AgFe2F8 [C2/m] / r2SCAN with spin–orbit coupling / μ_orb of Ag (spins ∥ [3 0 −1]): 0.022 μB / μ_orb of Fe (spins ∥ [3 0 −1]): 0.008 μB / μ_orb of Ag (spins ∥ [104]): 0.106 μB / μ_orb of Fe (spins ∥ [104]): 0.008 μB
Ba2GaTaO6 [Fm-3m], free carriers (electrons) / HSE06 with spin–orbit coupling / (PF/τ)_max (300 K): 16 ×10¹⁰ W/(m K² s) / (PF/τ)_max (600 K): 41 ×10¹⁰ W/(m K² s) / (PF/τ)_max (900 K): 55 ×10¹⁰ W/(m K² s)
NaLi3SiO4 [I41/a], hydrogen in an interstitial position (H(i)), at the allowed chemical potentials that minimize its formation energy / r2SCAN with HSE06 band edges / formation energy (E_F = E_g/2): 1.55 eV
NaAgO [I4/mmm] / r2SCAN / ratio of bulk to shear moduli (K/G): 2.49 / longitudinal sound velocity: 4.03 km s⁻¹ / v_t: 2.06 km s⁻¹ / mean sound speed: 2.31 km s⁻¹ / Debye characteristic temperature: 268 K / minimum lattice contribution to the thermal conductivity: 0.69 W m-1 K-1